Simulation summary

Co1 Mn1 P2 Sr1 in No. 119 by r2SCAN+SOC => μ_orb of Co (spins ∥ c) 0.062 μ_B, Co orbital magnetic moment (spin quantization axis along a) 0.054 μ_B
Co1 Mn1 O4 in No. 2 by r2SCAN+SOC => Co orbital moment for magnetization along [0.32 1 0.44] 0.004 μ_B, Mn orbital moment for magnetization along [0.32 1 0.44] -0.013 μ_B, Co orbital moment for magnetization along [1 −0.15 −0.02] 0.021 μ_B, Mn orbital moment for magnetization along [1 −0.15 −0.02] -0.014 μ_B